Calculated properties

Within HSE06, cubic K2NaCuF6 [#225] is found to have a lowest optical phonon at the zone centre (negative if imaginary) of 17.98 cm⁻¹.

Within r2SCAN, LaTiF7 [P21/c] is found to have an energy above hull of 0.0 meV/atom, a cohesive energy of 5.69 eV/atom and a density of 3.80 g/cm³.